Task: estimate the r2SCAN+rVV10 result for tetragonal TaNb2Te2 (space group #139).
Answer: highest plasma frequency of any direction 4.90 eV and difference between the highest and the lowest plasma frequency 3.24 eV

Task: estimate the r2SCAN+rVV10 result for rhombohedral Cs3Zr4Se8 (space group #166).
Answer: highest plasma frequency of any direction 3.58 eV and ratio of the middle to the lowest plasma frequency 4.5

Task: estimate the r2SCAN+rVV10 result for hexagonal K2SrAu3Sb3 (space group #193).
Answer: highest plasma frequency of any direction 4.36 eV and difference between the highest and the lowest plasma frequency 3.67 eV

Q: What does r2SCAN+rVV10 give for Sr7Tl6Br2 (space group Fm-3m)?
A: The highest plasma frequency of any direction is 2.11 eV and the difference between the highest and the lowest plasma frequency is 0.00 eV.

Q: What does r2SCAN+rVV10 give for YCuAs2 (space group P4/nmm)?
A: The highest plasma frequency of any direction is 6.63 eV and the ratio of the middle to the lowest plasma frequency is 5.4.